Calculated properties

crystal & symmetry & system & method & volume occupied by a single inserted N atom [Å3] & difference in total cell magnetic moment (with minus without one interstitial N atom) [μ_B] \\
\hline
B$_7$Mg & #74 & point defect N$_\text{i}$ & r2SCAN & 10.7 & 0.00 \\